Simulation summary

Q: What does r²SCAN+D3(BJ)-ATM give for orthorhombic Rb3TaTe2Po2 in Fmm2, no. 42?
A: The average electronic part of the relative permittivity is 4.896 and the long-wavelength refractive index n∞ averaged over polarisation directions is 2.213.

Q: What does PBEsol give for In2Sn2IBr5 in Cm (remark: doubtful)?
A: The average electronic part of the relative permittivity is 6.835 and the long-wavelength refractive index n∞ averaged over polarisation directions is 2.614.

Q: What does LDA give for cubic Rb2AgRhF6 in Fm-3m, no. 225 (remark: doubtful)?
A: The average electronic part of the relative permittivity is 3.589 and the long-wavelength refractive index n∞ averaged over polarisation directions is 1.895.

Task: estimate the PBEsol result for Zn4SSe2Te in Pmm2 (at 2 GPa) (remark: doubtful: the k-mesh, or the interpolation on it, may be too coarse).
Answer: average electronic part of the relative permittivity 7.625

Task: estimate the PBEsol result for monoclinic K2SnSeTe in P21/m, no. 11 (remark: doubtful).
Answer: average electronic part of the relative permittivity 6.801 and long-wavelength refractive index n∞ averaged over polarisation directions 2.608

Q: What does PBEsol give for Sc2S2Te in Immm (+3% biaxial strain in the (100) plane) (remark: doubtful)?
A: The average electronic part of the relative permittivity is 10.68 and the long-wavelength refractive index n∞ averaged over polarisation directions is 3.268.

Q: What does r²SCAN give for MgSnPbTe3 in Imm2 (remark: doubtful)?
A: The average electronic part of the relative permittivity is 19.46 and the long-wavelength refractive index n∞ averaged over polarisation directions is 4.411.

Task: estimate the PBEsol result for rhombohedral LaSc2Ga2N5 in R-3m, no. 166 (remark: doubtful).
Answer: average electronic part of the relative permittivity 11.01 and long-wavelength refractive index n∞ averaged over polarisation directions 3.317

Q: What does r²SCAN+D3(BJ) give for rhombohedral CsKScInCl6 in R3, no. 146?
A: The average electronic part of the relative permittivity is 3.148, the long-wavelength refractive index n∞ averaged over polarisation directions is 1.774 and the refractive index difference ne − no is -0.027.

Task: estimate the PBEsol result for hexagonal Zn4InGaO7 in P63/mmc, no. 194 (-2.4% biaxial strain in the (11-20) plane) (remark: doubtful).
Answer: average electronic part of the relative permittivity 4.734 and long-wavelength refractive index n∞ averaged over polarisation directions 2.176

Task: estimate the PBEsol result for tetragonal BeMg2ZnS4 in P-42m, no. 111.
Answer: average electronic part of the relative permittivity 4.917, long-wavelength refractive index n∞ averaged over polarisation directions 2.217 and refractive index difference ne − no -0.037

Q: What does AK13 give for Ag3SeF in R3?
A: The average electronic part of the relative permittivity is 5.951 and the long-wavelength refractive index n∞ averaged over polarisation directions is 2.439.